PET-OMat-S (machine-learned potential) predicts that Mg2Ni2Ga3 (C2/m) has a cell volume V (Z = 2) of 219.7 Å³.

r2SCAN+SOC gives Ag4 Sc1 Ta3 (I4mm, tetragonal) a unit cell volume of 286.1 Å³ and a number of formula units Z of 2.

r2SCAN+rVV10 gives thallium monotelluride (TlTe) (P-3m1, trigonal) a volume of the unit cell of 146.6 Å³, a number of formula units Z of 2 and a volume per atom of 36.66 Å³.

HISS gives MnCoPd2Ni2 (P2/m) (remark: doubtful: the cell isn't fully relaxed) a conventional cell volume of 82.70 Å³ and a number of atoms in the cell of 6.

HISS predicts that Au2 S1 Se3 Tl2 (Amm2, orthorhombic) has a unit cell volume (16 atoms) of 436.2 Å³.

PET-OMAD-S (machine-learned potential) predicts that SnSiO4 (Cmmm) has a volume of the unit cell of 119.2 Å³ and a number of formula units Z of 2.

DFT-PBE gives CaY6Ag (P-6m2) a volume of the unit cell of 248.0 Å³ and a number of formula units Z of 1.

PET-MAD-S 1.6+D3(BJ) (machine-learned potential) gives titanium tetrachloride (TiCl4) (P2/c, monoclinic) a unit cell volume (10 atoms) of 248.0 Å³.

DFT (LDA) predicts that Cu3 Rh1 (Cmmm, orthorhombic) has a unit-cell volume of 93.73 Å³ and a number of atoms in the cell of 8.

PBE+D3(BJ) predicts that K3LiI4 (Pm-3m) has a unit cell volume (8 atoms) of 316.7 Å³.

DFT (r2SCAN) gives Au4 Bi2 Ca1 (R-3m, rhombohedral) a unit-cell volume (hexagonal axes, 21 atoms) of 514.2 Å³.

DFT-PBEsol gives Al1 C2 Ga1 W4 (P-6m2, hexagonal) a volume of the conventional unit cell of 104.8 Å³ and a number of formula units Z of 1.

DFT (r2SCAN) gives N5 Sc1 Zr3 (P21/m, monoclinic) a cell volume V of 711.2 Å³ and a number of formula units Z of 6.

PET-OMat-S+D3(BJ) (machine-learned potential) gives Ba1 O6 Sn1 Sr1 Ti1 (Pmmm, orthorhombic) a volume of the conventional unit cell (10 atoms) of 132.4 Å³.

DFT (r2SCAN) gives Cd2Ge2SSeTe2 (Pmm2) a conventional cell volume of 209.0 Å³ and a number of atoms in the cell of 8.

DFT-PBEsol predicts that Hf1 Nb1 O12 Pb4 Ti2 (Amm2, orthorhombic) has a unit cell volume (40 atoms) of 524.6 Å³.

r2SCAN+rVV10 predicts that Cl1 H1 Si1 (Pnma, orthorhombic) has a unit cell volume of 234.0 Å³ and a number of formula units Z of 4.

r2SCAN+rVV10 gives C14H10N2O5Zn (P2/c, monoclinic) a cell volume (Z = 2) of 632.3 Å³.

DFT-PBE gives Ba1 Cd1 Pt1 (Pnma, orthorhombic) a unit-cell volume of 325.7 Å³ and a number of atoms in the cell of 12.

r2SCAN+rVV10 gives BaPTe3 (P21/c) a volume of the conventional unit cell (Z = 4) of 700.2 Å³.

DFT-PBEsol gives Ag1 Cd1 Cu1 Sn1 Te4 (I-4, tetragonal) a volume of the conventional unit cell (16 atoms) of 496.8 Å³.

DFT (r2SCAN) gives Cr1 Fe1 Pt6 (P4/mmm, tetragonal) a unit cell volume of 118.4 Å³, a number of formula units Z of 1 and a volume per atom of 14.80 Å³.

DFT (r2SCAN) gives Ca4 F2 O3 (C2/m, monoclinic) a cell volume (18 atoms) of 274.9 Å³.

DFT (LDA) gives titanium trialuminide (TiAl3) (Cmmm, orthorhombic) a cell volume V (8 atoms) of 122.7 Å³.

DFT (r2SCAN) gives W2Ta3Ni (Cm) a volume of the conventional unit cell (12 atoms) of 195.0 Å³.

DFT (r2SCAN) gives Ba3PbS4 (I4/mmm) a volume of the conventional unit cell of 504.2 Å³ and a number of atoms in the cell of 16.

PET-OMat-S (machine-learned potential) gives Ca2IrAuIn4 (Pm) a volume of the conventional unit cell (Z = 1) of 189.8 Å³ and a volume per atom of 23.72 Å³.

DFT-PBE gives LiBaBi (P63/mmc) a unit-cell volume (6 atoms) of 202.7 Å³.

r2SCAN+D4 gives Bi1 I3 Sc2 Se3 (P21/m, monoclinic) a unit cell volume (Z = 2) of 603.9 Å³ and a volume per atom of 33.55 Å³.

DFT (r2SCAN) gives Gd2Co7 (P63/mmc) a unit-cell volume of 522.4 Å³ and a number of formula units Z of 4.

DFT-PBE gives rutile-type PdF2 (P42/mnm) a volume of the unit cell of 84.61 Å³ and a number of atoms in the cell of 6.

rev-vdW-DF2 gives SnTaSeTe3 (P3m1) a unit cell volume (Z = 1) of 168.6 Å³.